Simulation summary

Q: What does PET-MAD-S 1.6+D3(BJ) (machine-learned potential) give for Bi2MgF8 [No. 12]?
A: The bulk modulus B_0 is 76 GPa.

Task: estimate the r2SCAN result for Cu3SnSe3S [Cm].
Answer: bulk modulus B_0 71 GPa

Task: estimate the r2SCAN+rVV10 result for Sr8P5Se [No. 82].
Answer: bulk modulus B_0 44 GPa

Task: estimate the PBEsol result for Pd2Zr [No. 70].
Answer: bulk modulus B_0 179 GPa